Task: estimate the DFT-r2SCAN result for Ti2Au2Zn (I4/mmm, No. 139).
Answer: magnetic moment 0.0 μB per atom

Task: estimate the DFT-r2SCAN result for Er2SiO4Se (Pbcm) (at 600 K).
Answer: cubic forces at classical thermal displacements percent of harmonic 20, four phonon percent of heat carrying phonons scattering 9 and tunnelling percent of conductivity 24

Task: estimate the DFT-r2SCAN result for SrSn(PO4)2 (C2/c).
Answer: mean on site force constant (Sr) 91 N/m, mean on site force constant (Sn) 461 N/m, mean on site force constant (P) 1023 N/m and mean on site force constant (O) 353 N/m

Q: What does DFT-r2SCAN give for Ti2Ni2AlSb (I-42d, No. 122) (at 600 K)?
A: The cubic forces at classical thermal displacements percent of harmonic is 19, the four phonon percent of heat carrying phonons scattering is 4 and the tunnelling percent of conductivity is 5.

Task: estimate the r²SCAN+rVV10 result for the Pt(111) [Fm-3m]/ScVO4(101) [I41/amd] interface, lattice match 2 (remark: this method failed a lab check: work of separation).
Answer: work of separation 0.915 J/m²

Q: What does r²SCAN+rVV10 give for C7H6N6O2 (P-1)?
A: The electrons per atom (filled shells, C 2p) is 2.7, the band centre from the valence band top (filled shells, C 2p) is -5.19 eV, the electrons per atom (filled shells, H 1s) is 0.6, the band centre from the valence band top (filled shells, H 1s) is -6.49 eV, the electrons per atom (filled shells, O 2p) is 4.4 and the band centre from the valence band top (filled shells, O 2p) is -3.81 eV.

Task: estimate the DFT-HSE06 result for CuGe2As3 (Imm2, No. 44).
Answer: calculated band gap 0.0 eV

Q: What does DFT-r2SCAN give for Mg4P6N12S (I-43m, No. 217) (at 300 K)?
A: The isotopically pure lattice thermal conductivity is 43 W/(m K), the isochoric heat capacity is 1.95 MJ/(m³ K), the heat capacity weighted anharmonic linewidth percent of frequency is 0.55 and the cubic forces at classical thermal displacements percent of harmonic is 11.

Task: estimate the DFT-r2SCAN result for SrCeCuS4 (P21/m).
Answer: site moments (Ce) 0.23 μB

Task: estimate the DFT-r2SCAN result for C11b Hf2Cu.
Answer: unscreened plasma energy of free electrons 3.58 eV, least unscreened plasma energy over polarisations 3.08 eV, lowest plasmon 15.96 eV, sunlight absorbed by an opaque piece 43 %, daylight through a 10 nm film 22 % and width of hyperbolic range 0.00 eV

Task: estimate the DFT-r2SCAN result for Ti5NbFe4 (P4/mmm, No. 123).
Answer: resistivity times mean free path along worst axis 39.5 ×10⁻¹⁶ Ω m²

Q: What does r²SCAN+U give for Cr2SnV3(PO4)6 (P1)?
A: The states at the Fermi level per eV per atom of its element (Cr 3d) is 3.21, the states at the Fermi level per eV per atom of its element (Sn 5s) is 0.005, the states at the Fermi level per eV per atom of its element (Sn 5p) is 0.003, the states at the Fermi level per eV per atom of its element (V 3d) is 0.15, the states at the Fermi level per eV per atom of its element (P 3p) is 0.015 and the states at the Fermi level per eV per atom of its element (O 2p) is 0.077.

Q: What does r²SCAN+rVV10 give for U8VMo2Tc (Imm2, No. 44)?
A: The formation energy is 0.0 eV per atom.

Task: estimate the r²SCAN+rVV10 result for the (213) surface of BeGeP2 (I-42d) (remark: may be polar).
Answer: surface energy 1.4 J/m²

Q: What does r²SCAN+U give for a substitutionally disordered alloy of Ti2V2O7 (P1, No. 1)?
A: The mean nearest neighbour distances (Ti–O) is 1.99 Å and the mean nearest neighbour distances (V–O) is 2.02 Å.

Task: estimate the DFT-r2SCAN result for Ba2PdCu2 (C2/m, No. 12).
Answer: wavelength (dip in reflectance) 480 nm and reflectance (dip in reflectance) 41 %

Task: estimate the r²SCAN+SOC result for holes in Ag3PTe4 (Pmn21) (remark: The undoped crystal's own electrons and holes change the coefficient by 10 μV/K or more up to 10¹⁸ per cm³ at 300 K, up to 10¹⁹ at 600 K and up to 10²⁰ at 900 K, and the second set's often at heavier doping and lower temperature too. Those values hang on the gap, and on giving electrons and holes the same relaxation time. r2SCAN usually makes a gap too narrow. HSE06 gives these bands a gap of 0.52 eV).
Answer: highest power factor over relaxation time (600 K) 17 ×10¹⁰ W/(m K² s) and highest power factor over relaxation time (900 K) 26 ×10¹⁰ W/(m K² s)

Q: What does DFT-r2SCAN give for NaNpO2(OH)2 (P212121, No. 19)?
A: The bulk modulus is 55 GPa.

Q: What does r²SCAN+rVV10 give for Y5SiTe5 (C2/m, No. 12)?
A: The plasma frequency is 2.53 eV, the rms Fermi velocity is 5.80 ×10⁵ m/s, the resistivity times mean free path is 45.5 ×10⁻¹⁶ Ω m², the lowest plasma frequency is 2.22 eV, the highest plasma frequency is 2.96 eV and the resistivity times mean free path along best axis is 34.9 ×10⁻¹⁶ Ω m².

Q: What does LDA (VWN) give for Y2SnC (P63/mmc)?
A: The density of states within about 0.2 eV of the Fermi level is 0.387 states/eV per atom.

Task: estimate the r²SCAN+rVV10 result for Ho6RhBi2 (P-62m, No. 189).
Answer: site moments without 4f moments (Rh) 0.16 μB

Q: What does DFT-PBEsol give for ordered HfSi0.5Ge0.5O4 (I-4m2, No. 119)?
A: The volume is 11 Å³ per atom.

Task: estimate the DFT-r2SCAN result for ScTi2In (Ama2, No. 40).
Answer: nearest neighbours (Ti–Ti) 2.90 Å and nearest neighbours (Sc–In) 2.92 Å

Q: What does HSE06+SOC give for electrons in PtSnS4 (C2/m)?
A: The highest power factor over relaxation time (300 K) is 30 ×10¹⁰ W/(m K² s), the highest power factor over relaxation time (600 K) is 63 ×10¹⁰ W/(m K² s) and the highest power factor over relaxation time (900 K) is 78 ×10¹⁰ W/(m K² s).